First-principles data

Task: estimate the MACE-MPA-0 (machine-learned potential) result for HgAl5 (P2/m).
Answer: unit-cell volume (Z = 1) 106.9 Å³

Task: estimate the DFT-r2SCAN result for ScAl2N3 (I-4m2).
Answer: unit-cell volume 140.4 Å³, number of formula units Z 2 and volume per atom 11.70 Å³

Task: estimate the r2SCAN+rVV10 result for Rb2Te2 (#55).
Answer: unit-cell volume 308.8 Å³, number of formula units Z 2 and volume per atom 38.60 Å³

Q: What does DFT-HSE06 give for cadmium metasilicate (#167)?
A: The unit-cell volume (hexagonal axes) is 275.1 Å³, the number of atoms in the cell is 30 and the volume per atom is 9.171 Å³.

Q: What does DFT-r2SCAN give for PbNbVO6 (#143)?
A: The unit-cell volume (Z = 1) is 123.7 Å³ and the volume per atom is 13.74 Å³.

Task: estimate the DFT (LDA) result for ZrSi (F-43m).
Answer: unit-cell volume (Z = 4) 211.8 Å³

Q: What does PBE+D3 give for Sb2O2BrI (P4mm)?
A: The unit-cell volume is 132.7 Å³ and the number of atoms in the cell is 6.

Task: estimate the MACE-MPA-0 (machine-learned potential) result for Sr2Hf3O8 (#12).
Answer: unit-cell volume (Z = 2) 401.1 Å³

Task: estimate the DFT-PBEsol result for Y2PdCu3Ga4 (P-4m2).
Answer: unit-cell volume (10 atoms) 167.6 Å³

Q: What does DFT-r2SCAN give for MgMnZn6 (#25)?
A: The unit-cell volume (Z = 1) is 118.7 Å³ and the volume per atom is 14.84 Å³.

Q: What does MACE-MPA-0 (machine-learned potential) give for CdPd5Zn2 (P42/mmc)?
A: The unit-cell volume is 249.7 Å³, the number of formula units Z is 2 and the volume per atom is 15.61 Å³.

Task: estimate the ωB97X result for RbYbSe2 (P63/mmc).
Answer: unit-cell volume (Z = 2) 240.3 Å³ and volume per atom 30.04 Å³